Simulation summary

Fe6ZrGe4 (R-3m), interchange of one Fe atom and one Ge atom, charge: 0 by r2SCAN => energy cost of swapping two nearby atoms 1.98 eV
In2Te (Cmcm), interchange of one In atom and one Te atom, charge: 0 by r²SCAN+rVV10 => energy cost of swapping two nearby atoms 0.42 eV
β-plumbous oxide, interchange of one O atom and one Pb atom, charge: 0 by r²SCAN+rVV10 (remark: ends as another defect, in which an exchanged atom lies far from the site that it was given) => energy cost of swapping two nearby atoms 8.44 eV
SrAl4O7 (strontium dialuminate) (C2/c), interchange of one Al atom and one Sr atom, charge: 0 by r2SCAN (remark: ends as another defect, in which an exchanged atom lies far from the site that it was given) => energy cost of swapping two nearby atoms 4.86 eV
LaP5 (lanthanum pentaphosphide) (P21/m), interchange of one La atom and one P atom, charge: 0 by r2SCAN (remark: ends as another defect, in which an exchanged atom lies far from the site that it was given) => energy cost of swapping two nearby atoms 2.57 eV
ordered Ga0.5Al0.5P (R3m), interchange of one Al atom and one Ga atom, charge: 0 by r2SCAN => energy cost of swapping two nearby atoms 0.00 eV
scheelite-type zirconium(IV) silicate, interchange of one Si atom and one Zr atom, charge: 0 by r2SCAN (remark: ends as another defect, in which an exchanged atom lies far from the site that it was given) => energy cost of swapping two nearby atoms 4.09 eV
orthorhombic TiY2O5, interchange of one Ti atom and one Y atom, charge: 0 by r2SCAN => energy cost of swapping two nearby atoms 2.92 eV
1T'-tantalum(IV) telluride, interchange of one Ta atom and one Te atom, charge: 0 by r²SCAN+rVV10 (remark: ends as another defect, in which an exchanged atom lies far from the site that it was given) => energy cost of swapping two nearby atoms 3.82 eV
Nb4CaO11 (P6322), interchange of one Ca atom and one Nb atom, charge: 0 by r2SCAN => energy cost of swapping two nearby atoms 2.71 eV